Simulation summary

Task: estimate the DFT (r2SCAN) result for MgZn2Se3 [Cc].
Answer: mean on site force constant (Mg) 101 N/m, mean on site force constant (Zn) 96 N/m and mean on site force constant (Se) 129 N/m

Task: estimate the DFT (r2SCAN) result for tetragonal Mg2CrIr5B2 [P4/mbm, no. 127].
Answer: nearest neighbours (Ir–B) 2.16 Å, nearest neighbours (Cr–Ir) 2.59 Å and nearest neighbours (Mg–B) 2.65 Å

Q: What does DFT (r2SCAN) give for tetragonal YCoGeH [P4/nmm, no. 129] (remark: The state that began with all its spins parallel has lost its moments, and lies 8.0 meV per spin above this order in r2SCAN, which is far less than parallel spins do in the model. So its spins don't follow the model, and none of these values can be relied on)?
A: The magnon bandwidth is 230 meV.

Q: What does DFT (r2SCAN) give for orthorhombic Ti2NbCo3 [Imma, no. 74]?
A: The Curie temperature is 526 K, the mean field temperature is 635 K, the Curie Weiss temperature is 629 K and the magnon bandwidth is 422 meV.

Q: What does DFT (r2SCAN) give for tetragonal Nb2VRh [P4_2/mmc, no. 131]?
A: The colour CIELAB (L*) is 85, the colour CIELAB (a*) is 0.00, the colour CIELAB (b*) is 1 and the colour CIELAB (C*) is 1.

Task: estimate the r2SCAN+rVV10 result for amorphous Si50K25P25 oxide (remark: a learned potential made the glass).
Answer: mean Born charge (K) 1.19 e, mean Born charge (O) -1.52 e, mean Born charge (P) 3.20 e and mean Born charge (Si) 3.14 e

As measured, Ga2Se3 (Cc) has a band gap of 1.96 eV (β, 300 K, indirect, electroabsorption).
Q: What does QSGW give for beta-Ga2Se3 [Cc] (on the r2SCAN structure)?
A: The theoretical band gap is 2.88 eV.

Task: estimate the r2SCAN+rVV10 and r2SCAN result for triclinic BaAg2GeSeS3 [P1, no. 1] (remark: signs depend on the cell's orientation).
Answer: piezoelectric stress coefficient (e31) 0.13 C/m², piezoelectric stress coefficient (e32) -0.07 C/m², piezoelectric stress coefficient (e33) -0.07 C/m², piezoelectric stress coefficient (e34) 0.02 C/m², piezoelectric stress coefficient (e35) 0.05 C/m² and piezoelectric stress coefficient (e36) 0.08 C/m²

Task: estimate the r2SCAN+D3(BJ)-ATM result for tetragonal Mg4GaSn5 [P4/mmm, no. 123].
Answer: density of states within about 0.2 eV of the Fermi level 0.403 states/eV per atom

Task: estimate the r2SCAN+rVV10 result for monoclinic C3H6O2 [P2_1/c, no. 14].
Answer: distance to the next valence band 0.00 eV

Q: What does DFT (r2SCAN) give for orthorhombic Zr3Ni4Ge4 [Immm, no. 71]?
A: The phonon energy below which half of the resistivity at 77 K lies is 16 meV.

Task: estimate the MS1 result for cubic TaMnFeSn [F-43m, no. 216].
Answer: theoretical widest gap near the Fermi level 0.673 eV and theoretical gap between filled and empty levels 0.673 eV

Q: What does DFT-PBEsol give for hexagonal AgAuAl2O4 [P-6m2, no. 187] (2.5 GPa)?
A: The theoretical smallest direct gap is 1.764 eV.

Task: estimate the DFT-PBEsol result for monoclinic Na2HgSiSSe3 [Cm, no. 8].
Answer: electron effective mass 0.17 electron masses

Task: estimate the DFT (r2SCAN) result for a (110) slab of tetragonal YRu4B4 [I4_1/acd, no. 142] (terminated by RuB over B).
Answer: work function 4.87 eV

Q: What does SevenNet-0 (machine-learned potential) give for the point defect V_Zr[0] (site 2 of 3) in trigonal Zr10Ga6C [P-31m, no. 162] (34-atom supercell, referenced to the pure elements)?
A: The formation energy is 1.45 eV.

Q: What does DFT (r2SCAN) give for Bi12GaO20 [I23]?
A: The permittivity at 633 nm (ε1) is 5.5 and the permittivity at 633 nm (ε2) is 0.42.

Q: What does r2SCAN+rVV10 give for cubic SrF2 (110) on a rhombohedral NaYS2 (10-14) substrate, coincidence cell 2?
A: The work of separation is 0.824 J/m², the shortest distance across is 2.37 Å and the interface dipole is -2.02 eV.

Q: What does hybrid DFT (HSE06) give for Zn5STe4 [R3m]?
A: The theoretical smallest direct gap is 1.443 eV.

Q: What does r2SCAN+U give for monoclinic Ba2Nd2Co4O11 [P2/m, no. 10]?
A: The shear modulus is 76.5 GPa, the Young's modulus is 195 GPa, the Poisson ratio is 0.28, the density is 6.81 g/cm³, the hydrostatic bulk modulus is 144 GPa and the universal anisotropy index is 0.13.

Q: What does r2SCAN+rVV10 give for orthorhombic In4Se3 (010) on a cubic ZnAl2O4 (100) substrate?
A: The shortest distance across is 2.09 Å and the interface dipole is -1.46 eV.

Task: estimate the r2SCAN+U+rVV10 result for monoclinic FeSi2O6 [C2/c, no. 15].
Answer: layer thickness between outermost nuclei 6.65 Å, layer spacing in the crystal 9.16 Å and shortest contact between layers 2.85 Å

Task: estimate the DFT (r2SCAN) result for tetragonal La2Mg [I4/mmm, no. 139].
Answer: field gradient Vzz (La) 2.88 ×10²¹ V/m², field gradient's asymmetry (La) 0.00, quadrupole coupling size (La) 14.3 MHz, highest NQR line (La) 3.07 MHz, field gradient Vzz (Mg) -0.24 ×10²¹ V/m² and field gradient's asymmetry (Mg) 0.00

Q: What does DFT (r2SCAN) give for orthorhombic Pt3Ga2As [Cmcm, no. 63]?
A: The mean Bader charge (Pt) is -0.64 e, the mean Bader charge (Ga) is 0.83 e and the mean Bader charge (As) is 0.27 e.

Task: estimate the r2SCAN+rVV10 result for Na3LaU2Se6 [C2/m].
Answer: mean Bader charge (Na) 0.86 e, mean Bader charge (La) 1.80 e, mean Bader charge (U) 1.83 e and mean Bader charge (Se) -1.34 e

Task: estimate the r2SCAN+rVV10 result for tetragonal Sr8Bi5Se [I-4, no. 82].
Answer: bulk modulus 33 GPa

Q: What does r2SCAN with HSE06 band edges give for the point defect Ti_Sr in orthorhombic strontium titanate (SrTiO3) [Imma, no. 74] (remark: further charges may be stable; By its imaginary polar vibration the perfect crystal would distort at 0 K, and these numbers are for the undistorted form)?
A: The emission width at 300 K (hole capture at charge +1) is 0.58 eV.

Q: What does DFT (r2SCAN) give for hexagonal Sc2RhAs2 [P6_3/mmc, no. 194]?
A: The electrons per atom (filled shells, As 4p) is 3.9 and the band centre from the Fermi level (filled shells, As 4p) is -3.67 eV.

Task: estimate the DFT (r2SCAN) result for triclinic CaAg6F12 [P1, no. 1].
Answer: bulk over shear modulus 3.85, longitudinal sound speed 3.43 km/s, transverse sound speed 1.51 km/s, mean sound speed 1.70 km/s, Debye temperature 205 K and minimum lattice thermal conductivity 0.59 W/(m K)

Task: estimate the r2SCAN with HSE06 band edges result for the point defect Ag_Ga in trigonal Ag2GaAlO4 [P-3m1, no. 164] (chemical potentials set by the host's decomposition products).
Answer: formation energy with Fermi level at valence band top (charge 0) 2.24 eV, formation energy with Fermi level at valence band top (charge -1) 4.03 eV and formation energy with Fermi level at valence band top (charge -2) 6.57 eV

Task: estimate the r2SCAN+rVV10 shifted to the HSE06 gap result for monoclinic PSe [C2/m, no. 12].
Answer: refractive index at long wavelengths 2.87, electronic permittivity 8.21, refractive index at 589 nm 3.26, birefringence at long wavelengths 0.614, birefringence at 589 nm 0.754 and onset of direct absorption at 1 per μm 1.90 eV

Task: estimate the r2SCAN + SOC result for electrons in rock-salt ZrC [Fm-3m] (remark: The undoped crystal's own electrons and holes change the coefficient by 10 μV/K or more up to 10²¹ per cm³ at 300 K, up to 10²¹ at 600 K and up to 10²¹ at 900 K, and the second set's often at heavier doping and lower temperature too. Those values hang on the overlap, and on giving electrons and holes the same relaxation time. r2SCAN can close a real gap. HSE06 gives these bands no gap).
Answer: highest power factor over relaxation time (300 K) 2.8 ×10¹⁰ W/(m K² s), highest power factor over relaxation time (600 K) 9.1 ×10¹⁰ W/(m K² s) and highest power factor over relaxation time (900 K) 15 ×10¹⁰ W/(m K² s)